{"formula": "tetragonal Y2PdPt3Ge4", "sg": "P-4m2", "xc": "DFT-r2SCAN", "ρλ product along the least favorable axis [×10⁻¹⁶ Ω m²]": 26.7}
{"formula": "tetragonal CaMg4Zn2", "sg": "P4_2/mnm", "xc": "DFT-r2SCAN", "ρλ product along the least favorable axis [×10⁻¹⁶ Ω m²]": 14.9}
{"formula": "orthorhombic YPtSi2", "sg": "Immm", "xc": "DFT-r2SCAN", "ρλ product along the least favorable axis [×10⁻¹⁶ Ω m²]": 50.5}
{"formula": "tetragonal Pd2CuAl3", "sg": "P4/mmm", "xc": "DFT-r2SCAN", "ρλ product along the least favorable axis [×10⁻¹⁶ Ω m²]": 12.9}
{"formula": "tetragonal RaNb5O8", "sg": "P4/m", "xc": "DFT-r2SCAN", "ρλ product along the least favorable axis [×10⁻¹⁶ Ω m²]": 47.1}
{"formula": "hexagonal Hf3Ru3GeAs2", "sg": "P-62m", "xc": "DFT-r2SCAN", "ρλ product along the least favorable axis [×10⁻¹⁶ Ω m²]": 33.5}
{"formula": "tetragonal FeCo2Ir", "sg": "P4/mmm", "xc": "DFT-r2SCAN", "ρλ product along the least favorable axis [×10⁻¹⁶ Ω m²]": 7.73, "current spin polarisation P [%]": 19}
{"formula": "Y2HfAg", "sg": "P4/mmm", "xc": "DFT-r2SCAN", "ρλ product along the least favorable axis [×10⁻¹⁶ Ω m²]": 20.7}
{"formula": "orthorhombic Hf3Zr2Rh3", "sg": "Immm", "xc": "DFT-r2SCAN", "ρλ product along the least favorable axis [×10⁻¹⁶ Ω m²]": 31.3}
{"formula": "tetragonal MoNi9In2", "sg": "P4/mmm", "xc": "DFT-r2SCAN", "ρλ product along the least favorable axis [×10⁻¹⁶ Ω m²]": 63.6}
{"formula": "orthorhombic BaSr3Pt", "sg": "Cmc2_1", "xc": "r²SCAN+rVV10", "ρλ product along the least favorable axis [×10⁻¹⁶ Ω m²]": 100}
{"formula": "tetragonal Pd15Sn4Sb", "sg": "P4/mmm", "xc": "DFT-r2SCAN", "ρλ product along the least favorable axis [×10⁻¹⁶ Ω m²]": 61.8}
{"formula": "Sr3Au2In7", "sg": "R-3m", "xc": "DFT-r2SCAN", "ρλ product along the least favorable axis [×10⁻¹⁶ Ω m²]": 22.0}
{"formula": "PtSi2", "sg": "Pnnm", "xc": "DFT-r2SCAN", "ρλ product along the least favorable axis [×10⁻¹⁶ Ω m²]": 24.2}
{"formula": "orthorhombic La3Zn4Si4", "sg": "Immm", "xc": "DFT-r2SCAN", "ρλ product along the least favorable axis [×10⁻¹⁶ Ω m²]": 34.2}
{"formula": "tetragonal NbNiRhGa", "sg": "I-4m2", "xc": "DFT-r2SCAN", "ρλ product along the least favorable axis [×10⁻¹⁶ Ω m²]": 73.5, "current spin polarisation P [%]": 2}